Within r²SCAN, SrCaAu$_{2}$P$_{2}$ (space group No. 164) is found to have a theoretical bandgap of 0.0 eV.

Ca$_{4}$GeP (space group No. 123) was studied in MS-PBEl, where its theoretical bandgap equals 0.0 eV.

Nb$_{5}$VIn$_{2}$ (space group No. 139) was studied in HISS, where its theoretical bandgap equals 0.0 eV.

TaPd$_{2}$Ni (space group No. 123) was studied in r²SCAN, where its theoretical bandgap equals 0.0 eV.

Rb$_{3}$ErY$_{2}$S$_{6}$ (space group No. 12) was studied in r²SCAN+rVV10 (remark: 4f levels left out), where its theoretical bandgap equals 2.6 eV.

Within r²SCAN, TaAlB$_{4}$ (space group No. 191) is found to have a theoretical bandgap of 0.0 eV.

Ba$_{5}$Ga$_{2}$Sn$_{5}$ (space group No. 12) was studied in HSE06, where its theoretical bandgap equals 0.0 eV.

Within BEEF-vdW, Mn$_{3}$Co (space group No. 187) is found to have a theoretical bandgap of 0.0 eV.

Within HSE06, EuAtBr (space group Pnma) is found to have a theoretical bandgap of 3.1 eV.

Within HSE06, La$_{2}$YScO$_{6}$ (space group No. 14) (+1.6% biaxial (001) strain at constant perpendicular cell length) is found to have a theoretical bandgap of 6.1 eV.

Within HSE06, NaCuZrCl$_{6}$ (space group No. 163) is found to have a theoretical bandgap of 2.7 eV.

Within HSE06+D3, cadmium indium selenide (space group No. 164) is found to have a theoretical bandgap of 0.5 eV. In experiments on CdIn2Se4 (α, P-42m), the band gap is 1.51 eV (indirect, absorption edge).